* Pt3Ge2 [Cmcm, #63]: DFT-r2SCAN cell volume V 323.6 Å³, number of formula units Z 4
* ordered Si0.5Ge0.5 [P3m1, #156]: Tersoff (force field) cell volume V 170.2 Å³, number of atoms in the cell 8